Calculated properties

Compound; Space group; Method; Elastic constant C44 [GPa]; Elastic constant C55 [GPa]; Elastic constant C66 [GPa]
Co6Ga5Al; Cmmm; DFT (r2SCAN); 126; 126; 47.9